Calculated properties

r2SCAN+rVV10 predicts that Ba2SbAs2 [P4/mbm] has a formation energy per atom of -1.0 eV/atom.
r2SCAN+U predicts that SrV₂(P₂O₇)₂ [P1̄] has a formation energy per atom of -2.7 eV/atom.